Computed values

## KCuS in Cmcm
HSE03 results
unit cell volume: 387.4 Å³
number of formula units Z: 4

## Ba₄Sb₃O₁₀ in Cm, monoclinic
r2SCAN results
unit-cell volume: 1109 Å³
number of atoms in the cell: 68

## matlockite-type strontium fluoride chloride in P4/nmm, tetragonal
r2SCAN results
volume of the unit cell (6 atoms): 118.7 Å³

## Ba₂LiAuIn₄ in Amm2, orthorhombic
HSE06 results
unit cell volume (Z = 2): 469.4 Å³

## Sr₂PtSn₆ in P3̄m1, trigonal
r2SCAN results
cell volume V (9 atoms): 242.8 Å³
volume per atom: 26.98 Å³

## Mg₂SiGeO₆ in Cm, monoclinic
MACE-MPA-0 (machine-learned potential) results
unit cell volume: 218.0 Å³
number of atoms in the cell: 20
volume per atom: 10.90 Å³

## SnN₂H₂ in I4̄2d, tetragonal
r2SCAN+rVV10 results
volume of the conventional unit cell: 274.8 Å³
number of atoms in the cell: 20

## LiSe in P1̄, triclinic
HSE06 results
unit cell volume (4 atoms): 84.28 Å³

## ZrVP in I4/mmm, tetragonal
PBEsol results
unit cell volume (Z = 4): 180.4 Å³
volume per atom: 15.04 Å³

## Ru₂P₂S in Pnma, orthorhombic
r2SCAN+rVV10 results
cell volume V: 290.4 Å³
number of formula units Z: 4

## CdGeO₃ (cadmium metagermanate) in R3̄c, rhombohedral
MACE-MPA-0 (machine-learned potential) results
conventional cell volume (hexagonal axes): 322.8 Å³
number of formula units Z: 6
volume per atom: 10.76 Å³

## Ruddlesden-Popper Ba₂ZrS₄
PET-OMAD-S (machine-learned potential) results
cell volume V (14 atoms): 379.2 Å³

## BiSbTe₃ in R3m, rhombohedral
PBE+D3(BJ) results
unit cell volume (hexagonal axes): 487.8 Å³
number of atoms in the cell: 15

## CsKMnAl₄O₉ in Cmcm, orthorhombic
r2SCAN+U results
unit cell volume: 769.9 Å³
number of formula units Z: 4
volume per atom: 12.03 Å³

## GeSi₃ in P4̄m2, tetragonal
PBE results
unit cell volume: 85.09 Å³
number of formula units Z: 1
volume per atom: 21.27 Å³

## rhombohedral calcium monouranate
PET-OMat-S (machine-learned potential) results
unit cell volume (hexagonal axes, Z = 3): 234.2 Å³